Simulation summary

orthorhombic Lu3SbO7 (Cmcm) by r²SCAN -> unit cell volume (44 atoms) 559.2 Å³
orthorhombic Sr2MgSe3 (Immm) by r²SCAN -> unit cell volume 329.8 Å³, number of atoms in the cell 12
rhombohedral ordered Ge0.375Si0.625 (R3m) by PET-OMAD-S (machine-learned potential) -> unit cell volume (hexagonal axes, 24 atoms) 502.3 Å³
orthorhombic ordered Sn0.1Ge0.9 (Imm2) by GGA-PBEsol -> unit cell volume (20 atoms) 491.2 Å³, volume per atom 24.56 Å³
tetragonal Ta5Mo (P4/mmm) by HSE -> unit cell volume 105.5 Å³, number of atoms in the cell 6, volume per atom 17.58 Å³
trigonal Al2ZrS5 (P-3m1) by r2SCAN+rVV10 -> unit cell volume (16 atoms) 335.8 Å³
Fe6Al2C (Fm-3m) by r²SCAN -> unit cell volume (36 atoms) 414.7 Å³
Nb3V3Ir2 (R32) by rMS-RPBEl -> unit cell volume (hexagonal axes, Z = 3) 366.6 Å³, volume per atom 15.28 Å³
Nb (Fm-3m) by LDA -> unit cell volume (4 atoms) 70.37 Å³
SrScAlO4 (Pnma) by r²SCAN -> unit cell volume 394.0 Å³, number of atoms in the cell 28
C14 TaCo2 (P63/mmc) by r²SCAN -> unit cell volume (Z = 4) 148.1 Å³
monoclinic MnPtS2 (C2/m) by GGA-PBE -> unit cell volume (8 atoms) 145.5 Å³
orthorhombic TiRuPdPt (Pmmm) by BEEF-vdW -> unit cell volume 59.93 Å³, number of formula units Z 1
AuCuGa (P3m1) by r²SCAN -> unit cell volume 45.33 Å³, number of atoms in the cell 3, volume per atom 15.11 Å³
monoclinic KBaInBr4 (Cc) by r2SCAN+rVV10 -> unit cell volume 933.5 Å³, number of formula units Z 4
orthorhombic zinc metastannate (ZnSnO3) (Amm2) by LDA -> unit cell volume (Z = 2) 162.5 Å³
orthorhombic K2CuAs (Cmcm) by r²SCAN -> unit cell volume 443.7 Å³, number of formula units Z 4
tetragonal Ag16ScB15Se32 (I-4) by r2SCANh -> unit cell volume (128 atoms) 2497 Å³
monoclinic Na3GdAt6 (C2) by r2SCAN+rVV10 -> unit cell volume 809.2 Å³, number of atoms in the cell 20
Ac2Hg2TlGa5 (P-4m2) by r²SCAN -> unit cell volume (Z = 1) 237.4 Å³
monoclinic Mg4S2I3Br (Cm) by PET-OMat-S+D3(BJ) (machine-learned potential) -> unit cell volume 505.4 Å³, number of formula units Z 2, volume per atom 25.27 Å³
triclinic ordered TiSn0.25Si1.75 (P-1) by r²SCAN -> unit cell volume 361.7 Å³, number of atoms in the cell 24, volume per atom 15.07 Å³
rhombohedral Zr3O (R-3c) by GGA-PBEsol -> unit cell volume (hexagonal axes) 418.4 Å³, number of formula units Z 6
tetragonal Ta4NbGe3 (I4/mcm) by r²SCAN -> unit cell volume 527.4 Å³, number of formula units Z 4
tetragonal YRu2Si2 (I4/mmm) by PET-OMat-S (machine-learned potential) -> unit cell volume 167.2 Å³, number of formula units Z 2, volume per atom 16.72 Å³
TiMo2 (Fmmm) by GGA-PBE -> unit cell volume 190.8 Å³, number of atoms in the cell 12
Cu4Mg2SiGeS8 (Amm2) by GGA-PBEsol -> unit cell volume 599.0 Å³, number of atoms in the cell 32
triclinic Sr4ZrPb3O12 (P-1) by GGA-PBEsol -> unit cell volume (Z = 1) 287.6 Å³
monoclinic La6Rh3Sn (P21/m) by r²SCAN -> unit cell volume 607.8 Å³, number of atoms in the cell 20, volume per atom 30.39 Å³
rhombohedral Pt4Ge3SiTe4 (R3) by r2SCAN+rVV10 -> unit cell volume (hexagonal axes) 731.9 Å³, number of formula units Z 3
monoclinic tungsten dichloride dioxide (WO2Cl2) (Cc) by r2SCAN+rVV10 -> unit cell volume (Z = 4) 412.4 Å³
hexagonal Pd3Co3GeSi2 (P-6) by MACE-MPA-0 (machine-learned potential) -> unit cell volume 116.4 Å³, number of atoms in the cell 9, volume per atom 12.93 Å³